First-principles data

## LaPdSi3 in P2/m, #10
r2SCAN meta-GGA results
permittivity at 633 nm (ε1): 3.7
permittivity at 633 nm (ε2): 18

## Cs3TlMn2Br8 in P-3m1, #164
HSE06 hybrid DFT results
computed least direct gap: 4.55 eV
computed band gap with spin-orbit coupling: 4.18 eV